At the HSE06 level, cerussite (PbCO3) [Pnma] shows a unit cell volume (Z = 4) of 275.0 Å³ and a volume per atom of 13.75 Å³.